Calculated properties

tetragonal Rh2SbSc in I4/mmm, no. 139 / DFT-r2SCAN / principal component of the electric field gradient at the antimony site 3.00 ×10²¹ V/m² / asymmetry parameter η of the Sb EFG tensor 0.00 / magnitude of e²qQ/h at the Sb site 39.4 MHz / highest Sb NQR frequency 11.8 MHz
monoclinic Ag3KSe2 in C2/m, no. 12 / DFT-r2SCAN / principal component of the electric field gradient at the potassium site 0.87 ×10²¹ V/m² / asymmetry parameter η of the K EFG tensor 0.86 / magnitude of e²qQ/h at the K site 1.27 MHz / highest K NQR frequency 0.710 MHz